First-principles data

ZrP2O6F2 (space group P-3m1), sheet, 3 layers; rVV10; energy of cleavage 0.3 J m-2
monoclinic RuTlOCl4 (space group C2/m, No. 12), ultrathin sheet, 2 monolayers; r2SCAN+rVV10 (remark: doubtful); energy of cleavage 0.4 J m-2
orthorhombic silicon monotelluride (space group Cmc2_1, No. 36), ultrathin sheet, 2 monolayers; rVV10; energy of cleavage 0.4 J m-2
ScAgP2Se6 (space group P-31c), sheet, 2 layers; r2SCAN+D3(BJ)-ATM; energy of cleavage 0.2 J m-2
monoclinic Mo2VSe6 (space group Cm, No. 8), ultrathin sheet, 1L; rVV10; energy of cleavage 0.5 J m-2
trigonal ZrSn2S6 (space group P-31m, No. 162), ultrathin sheet, 1L; PET-OMAD-S+D3(BJ) (machine-learned potential); energy of cleavage 0.5 J m-2
4H-AgI (space group P63mc), sheet, 4 layers; rVV10; energy of cleavage 0.3 J m-2
monoclinic gallium monosulfide (space group C2/m, No. 12), ultrathin sheet, 3 monolayers; PET-OMat-S+D3(BJ) (machine-learned potential); energy of cleavage 0.3 J m-2
orthorhombic DySI (space group Pmmn, No. 59), ultrathin sheet, 1L; PET-OMat-S+D3(BJ) (machine-learned potential) (remark: not the ground state); energy of cleavage 0.2 J m-2
rhombohedral Sc2PTe2 (space group R-3m, No. 166), ultrathin sheet, 3 monolayers; rVV10; energy of cleavage 0.5 J m-2
monoclinic PdSnSe3 (space group P2_1/m, No. 11), ultrathin sheet, 1L; optB88-vdW; energy of cleavage 0.4 J m-2
trigonal La2PbI2 (space group P-3m1, No. 164), ultrathin sheet, 1L; optB86b-vdW; energy of cleavage 0.2 J m-2